LiCu5Mg3Zn4Al4Se16 [P1]; r²SCAN; volume of the unit cell: 741.5 Å³; number of formula units Z: 1; volume per atom: 22.47 Å³
BiInO2Te [I4mm]; LDA; volume of the unit cell (10 atoms): 182.3 Å³